r2SCAN, against HSE06's band edges predicts that a Rh dopant on a Ti site (RhTi) in Ruddlesden–Popper Sr$_3$Ti$_2$O$_7$ has a donor ionization energy ΔE$_D$ from the conduction band edge of 2.09 eV, an acceptor ionisation energy (E$_A$ − E$_V$) of 1.66 eV and a trap depth of the deepest defect level, relative to the nearest band edge of 1.66 eV.
r2SCAN, against HSE06's band edges gives the Ni interstitial (Ni$_\text{i}$) in X2-Sc$_2$SiO$_5$ in C2/c a donor ionization energy ΔE$_D$ from the conduction band edge of 2.43 eV and a trap depth of the deepest defect level, relative to the nearest band edge of 3.00 eV.
r2SCAN, against HSE06's band edges gives the Mn interstitial (Mn$_\text{i}$) in ordered ZnSe$_{0.75}$S$_{0.25}$ in R3m a donor ionization energy ΔE$_D$ from the conduction band edge of 0.27 eV and a trap depth of the deepest defect level, relative to the nearest band edge of 0.87 eV.
a hydrogen-like model (on r2SCAN's band mass) gives a Cu self-interstitial (Cu$_\text{i}$) in Cu2 Hg1 S2 Se2 Sn1 in C2 (remark: a hydrogen-like estimate) a donor ionization energy ΔE$_D$ from the conduction band edge of 0.00 eV and a trap depth of the deepest defect level, relative to the nearest band edge of 0.00 eV.
r2SCAN, against HSE06's band edges predicts that interstitial Ag in orthorhombic YF3 in Pnma has a donor ionization energy ΔE$_D$ from the conduction band edge of 3.04 eV, an acceptor ionisation energy (E$_A$ − E$_V$) of 7.22 eV and a trap depth of the deepest defect level, relative to the nearest band edge of 3.04 eV.
a hydrogen-like model (on r2SCAN's band mass) gives the Al interstitial (Al$_\text{i}$) in Ge1 In4 Se4 in Pa$\bar{3}$ (remark: a hydrogen-like estimate) a donor ionization energy ΔE$_D$ from the conduction band edge of 0.01 eV.
r2SCAN, against HSE06's band edges gives the S interstitial (S$_\text{i}$) in B4 C1 in Cm a donor ionization energy ΔE$_D$ from the conduction band edge of 3.37 eV, an acceptor ionisation energy (E$_A$ − E$_V$) of 3.40 eV and a trap depth of the deepest defect level, relative to the nearest band edge of 0.43 eV.
r2SCAN+rVV10, against HSE06's band edges predicts that the Li interstitial (Li$_\text{i}$) in F2 N5 P1 S3 in R3m has a donor ionization energy ΔE$_D$ from the conduction band edge of 1.35 eV and a trap depth of the deepest defect level, relative to the nearest band edge of 1.35 eV.
r2SCAN, against HSE06's band edges gives the H interstitial (H$_\text{i}$) in Ba1 Ca1 Si1 in Pnma a donor ionization energy ΔE$_D$ from the conduction band edge of 0.24 eV, a trap depth of the deepest defect level, relative to the nearest band edge of 0.24 eV, an acceptor ionisation energy (E$_A$ − E$_V$) of 0.42 eV and a formation energy of H_i⁺ at the VBM of 0.09 eV.
r2SCAN, against HSE06's band edges gives P on S's site in MgBe2S3 in Cc a donor ionization energy ΔE$_D$ from the conduction band edge of 2.83 eV, an acceptor ionisation energy (E$_A$ − E$_V$) of 1.80 eV and a trap depth of the deepest defect level, relative to the nearest band edge of 1.80 eV.
r2SCAN, against HSE06's band edges gives the Mg interstitial (Mg$_\text{i}$) in coesite (SiO$_2$) a donor ionization energy ΔE$_D$ from the conduction band edge of 2.03 eV, an acceptor ionisation energy (E$_A$ − E$_V$) of 6.21 eV and a trap depth of the deepest defect level, relative to the nearest band edge of 2.03 eV.
r2SCAN, against HSE06's band edges predicts that a Ga dopant on a Si site (GaSi) in As3 Mg2 P1 Si2 in C2 has a donor ionization energy ΔE$_D$ from the conduction band edge of 1.77 eV, an acceptor ionisation energy (E$_A$ − E$_V$) of 0.07 eV and a trap depth of the deepest defect level, relative to the nearest band edge of 0.07 eV.
r2SCAN, against HSE06's band edges gives the H interstitial (H$_\text{i}$) in Al1 Be2 Cu1 Te4 in Pmn2$_1$ a donor ionization energy ΔE$_D$ from the conduction band edge of 1.68 eV, an acceptor ionisation energy (E$_A$ − E$_V$) of 0.54 eV, a trap depth of the deepest defect level, relative to the nearest band edge of 0.54 eV and a formation energy of H_i⁺ at the VBM of 1.43 eV.
r2SCAN, against HSE06's band edges gives a Cr dopant on a Sn site (CrSn) in rutile SnO$_2$ a donor ionization energy ΔE$_D$ from the conduction band edge of 1.68 eV, an acceptor ionisation energy (E$_A$ − E$_V$) of 2.20 eV and a trap depth of the deepest defect level, relative to the nearest band edge of 1.15 eV.
r2SCAN+rVV10, against HSE06's band edges predicts that a Sb dopant on a Se site (SbSe) in ordered Mg$_{0.8}$Zn$_{0.2}$Se in R3m has a donor ionization energy ΔE$_D$ from the conduction band edge of 2.10 eV, an acceptor ionisation energy (E$_A$ − E$_V$) of 1.75 eV and a trap depth of the deepest defect level, relative to the nearest band edge of 1.30 eV.
a hydrogen-like model (on r2SCAN's band mass) predicts that the Li interstitial (Li$_\text{i}$) in ordered In$_{0.125}$Ga$_{0.875}$As in F$\bar{4}$3m (remark: a hydrogen-like estimate) has a donor ionization energy ΔE$_D$ from the conduction band edge of 0.00 eV and a trap depth of the deepest defect level, relative to the nearest band edge of 0.00 eV.